rhombohedral Mg2Rh3In2 (R-3m) was studied in r²SCAN, where its L* value equals 80, its CIELAB a* (+ red, − green) equals 0.00, its colour coordinate b* equals 15 and its C* value in CIELAB color space equals 15.
LiHoGe (P-62m) was studied in r²SCAN, where its L* value equals 76, its CIELAB a* (+ red, − green) equals 2, its colour coordinate b* equals -4 and its C* value in CIELAB color space equals 4.
Within r²SCAN+rVV10, Y6Sb2Te3Se (C2/m) is found to have a L* value of 56, a CIELAB a* (+ red, − green) of 0.00, a colour coordinate b* of -8 and a C* value in CIELAB color space of 8.
Within r²SCAN, orthorhombic Ca3Cu9Al2 (Immm) is found to have a L* value of 83, a CIELAB a* (+ red, − green) of 4, a colour coordinate b* of 5 and a C* value in CIELAB color space of 7.
Within r²SCAN, monoclinic La2Ir2Ge2C (C2/m) is found to have a L* value of 73, a CIELAB a* (+ red, − green) of 1, a colour coordinate b* of 2 and a C* value in CIELAB color space of 2.
Within r²SCAN, Ca2AgAu3Al4 (P-4m2) is found to have a L* value of 84, a CIELAB a* (+ red, − green) of 3, a colour coordinate b* of 1 and a C* value in CIELAB color space of 3.
Eu2SiN3 (Cmce) was studied in r²SCAN, where its L* value equals 52, its CIELAB a* (+ red, − green) equals 4, its colour coordinate b* equals 1 and its C* value in CIELAB color space equals 4.
hexagonal Y3Ir2PtIn3 (P-62m) was studied in r²SCAN, where its L* value equals 73, its CIELAB a* (+ red, − green) equals -2, its colour coordinate b* equals -7 and its C* value in CIELAB color space equals 8.
Within r²SCAN, monoclinic Mg8Pd2In (C2/m) is found to have a L* value of 93, a CIELAB a* (+ red, − green) of -1, a colour coordinate b* of 0.00 and a C* value in CIELAB color space of 1.
Within r²SCAN+rVV10, 2H-niobium diselenide is found to have a L* value of 66, a CIELAB a* (+ red, − green) of -1, a colour coordinate b* of -6 and a C* value in CIELAB color space of 6.
Within r²SCAN, trigonal AgAuTa2S4 (P-3m1) is found to have a L* value of 70, a CIELAB a* (+ red, − green) of -6, a colour coordinate b* of 17 and a C* value in CIELAB color space of 18.
orthorhombic Ti3GeO (Cmcm) was studied in r²SCAN, where its L* value equals 79, its CIELAB a* (+ red, − green) equals -2, its colour coordinate b* equals 6 and its C* value in CIELAB color space equals 6.
Within r²SCAN, tetragonal Sr2Ag3Zn4In (P-4m2) is found to have a L* value of 90, a CIELAB a* (+ red, − green) of -2, a colour coordinate b* of 7 and a C* value in CIELAB color space of 7.
Within r²SCAN, rhombohedral Pt2AuSi4 (R-3m) is found to have a L* value of 78, a CIELAB a* (+ red, − green) of -1, a colour coordinate b* of 6 and a C* value in CIELAB color space of 6.
Within r²SCAN, tetragonal PdAuZn5 (P4/mmm) is found to have a L* value of 89, a CIELAB a* (+ red, − green) of -1, a colour coordinate b* of 7 and a C* value in CIELAB color space of 7.
orthorhombic La2PtAu (Pmc2_1) was studied in r²SCAN, where its L* value equals 72, its CIELAB a* (+ red, − green) equals 5, its colour coordinate b* equals 4 and its C* value in CIELAB color space equals 6.
orthorhombic La4SbSe2S (Imma) was studied in r²SCAN+rVV10, where its L* value equals 53, its CIELAB a* (+ red, − green) equals -7, its colour coordinate b* equals -8 and its C* value in CIELAB color space equals 11.
tetragonal V4W4Mo (I4/mmm) was studied in r²SCAN, where its L* value equals 80, its CIELAB a* (+ red, − green) equals 1, its colour coordinate b* equals 1 and its C* value in CIELAB color space equals 2.
SrPdP2 (Cmcm) was studied in r²SCAN, where its L* value equals 75, its CIELAB a* (+ red, − green) equals 0.00, its colour coordinate b* equals 18 and its C* value in CIELAB color space equals 18.
Within r²SCAN, orthorhombic ScAgAl2 (Pnma) is found to have a L* value of 82, a CIELAB a* (+ red, − green) of -2, a colour coordinate b* of 3 and a C* value in CIELAB color space of 4.
Within r²SCAN, CaLaNi8B2 (P6/mmm) is found to have a L* value of 82, a CIELAB a* (+ red, − green) of -4, a colour coordinate b* of 6 and a C* value in CIELAB color space of 7.
Within r²SCAN, orthorhombic TbCoSi2 (Cmcm) is found to have a L* value of 69, a CIELAB a* (+ red, − green) of 1, a colour coordinate b* of 0.00 and a C* value in CIELAB color space of 1.
Within r²SCAN, monoclinic La8Mg2Zn (C2/m) is found to have a L* value of 87, a CIELAB a* (+ red, − green) of -1, a colour coordinate b* of 3 and a C* value in CIELAB color space of 3.
Within r²SCAN, orthorhombic Ti3Nb2Ir (Cmmm) is found to have a L* value of 82, a CIELAB a* (+ red, − green) of -2, a colour coordinate b* of 1 and a C* value in CIELAB color space of 2.
Within r²SCAN, tetragonal Nb3Ga2 (P4/mbm) is found to have a L* value of 76, a CIELAB a* (+ red, − green) of 1, a colour coordinate b* of 1 and a C* value in CIELAB color space of 1.
rhombohedral Y3MgIn4Te8 (R-3m) was studied in r²SCAN+rVV10, where its L* value equals 68, its CIELAB a* (+ red, − green) equals -1, its colour coordinate b* equals -6 and its C* value in CIELAB color space equals 6.
Within r²SCAN+rVV10, tetragonal LaCoSn2Bi (P4/mmm) is found to have a L* value of 82, a CIELAB a* (+ red, − green) of -2, a colour coordinate b* of 2 and a C* value in CIELAB color space of 3.
Within r²SCAN, hexagonal Hf3Co2In3 (P-62m) is found to have a L* value of 80, a CIELAB a* (+ red, − green) of -1, a colour coordinate b* of 3 and a C* value in CIELAB color space of 4.
tetragonal Mg2AgIn8 (P4/mmm) was studied in r²SCAN, where its L* value equals 95, its CIELAB a* (+ red, − green) equals 0.00, its colour coordinate b* equals 0.00 and its C* value in CIELAB color space equals 0.00.
Within r²SCAN, CaLa2Ni4In2 (C2/m) is found to have a L* value of 78, a CIELAB a* (+ red, − green) of -1, a colour coordinate b* of 1 and a C* value in CIELAB color space of 2.
Within r²SCAN, monoclinic La4Mg5Co2 (P2/m) is found to have a L* value of 81, a CIELAB a* (+ red, − green) of 1, a colour coordinate b* of 3 and a C* value in CIELAB color space of 4.
orthorhombic ThTc4Ge2 (Cmmm) was studied in r²SCAN, where its L* value equals 79, its CIELAB a* (+ red, − green) equals 0.00, its colour coordinate b* equals -3 and its C* value in CIELAB color space equals 3.